Computed values

When CuHf3V8O24 (P-1) is calculated with DFT-HSE06, the volume is 13.4 Å3/atom.

We ran DFT-r2SCAN on Be₂B₂O₅ (C2) and found that its volume is 6.9 Å3/atom.

We ran DFT-HSE06 on Cs₂Li₄MoO₆ (P3̄m1) and found that its volume is 13.2 Å3/atom.

When ScTiNi2Sn2 (R3m) is calculated with DFT-r2SCAN, the volume is 18.2 Å3/atom.

When BeAl₂SnAs₄ (I4̄2m) is calculated with DFT-HSE06, the volume is 22.5 Å3/atom.

When MgNb₄VO₁₂ (P1) is calculated with r2SCAN+U, the volume is 12.1 Å3/atom.

When Ca₂AgScSe₄ (P2/m) is calculated with DFT-r2SCAN, the volume is 23.9 Å3/atom.

When Zr₂HgAl (P4/mmm) is calculated with PET-OMat-S (machine-learned potential), the volume is 20.4 Å3/atom.